Calculated properties

crystal, symmetry, theory, result
Ti3RuAl2, P4/mmm, r²SCAN, unit-cell volume 92.43 Å³; number of formula units Z 1
TiNb3C2As2, P3m1, PET-MAD-S 1.6 (machine-learned potential), cell volume V (8 atoms) 112.7 Å³